{"formula": "UCsO₃Cl", "sg": "C2/m, #12", "xc": "r²SCAN", "density ρ [g/cm3]": 4.56, "decomposition energy (negative if stable) [meV/atom]": 113, "atomisation energy per atom [eV per atom]": 5.48}
{"formula": "FeTe", "sg": "Cmme, #67", "experiment": "FeTe (P4/nmm): cohesive energy 650 kJ/mol (heats of formation); FeTe (tetragonal, P4/nmm): density 6.8 g/cm³ (298 K)", "xc": "r2SCAN+rVV10", "density ρ [g/cm3]": 6.06, "decomposition energy (negative if stable) [meV/atom]": -25, "atomisation energy per atom [eV per atom]": 3.82}
{"formula": "CsRbSr2F6", "sg": "R3", "xc": "r²SCAN", "density ρ [g/cm3]": 3.72, "decomposition energy (negative if stable) [meV/atom]": 68, "atomisation energy per atom [eV per atom]": 4.65}
{"formula": "PuRb₂O₄", "sg": "I4/mmm, #139", "xc": "r²SCAN", "density ρ [g/cm3]": 6.13, "decomposition energy (negative if stable) [meV/atom]": -58, "atomisation energy per atom [eV per atom]": 4.76}
{"formula": "Au₂K₂Cs₂O", "sg": "I4/mmm, #139", "xc": "r²SCAN", "density ρ [g/cm3]": 5.00, "decomposition energy (negative if stable) [meV/atom]": 0, "atomisation energy per atom [eV per atom]": 2.53}
{"formula": "Zn₂CuNi", "sg": "Fm3̄m, #225", "xc": "r²SCAN", "density ρ [g/cm3]": 8.76, "decomposition energy (negative if stable) [meV/atom]": 13, "atomisation energy per atom [eV per atom]": 3.04, "density of states at the Fermi level [per eV per atom]": 0.37}
{"formula": "Zn₂KP₂", "sg": "I4/mmm, #139", "xc": "r²SCAN", "density ρ [g/cm3]": 3.60, "density of states at the Fermi level [per eV per atom]": 0.38}
{"formula": "Si₁₀N₁₃", "sg": "P6̄, #174", "xc": "r2SCAN+rVV10", "density ρ [g/cm3]": 3.30, "decomposition energy (negative if stable) [meV/atom]": 96, "atomisation energy per atom [eV per atom]": 6.04}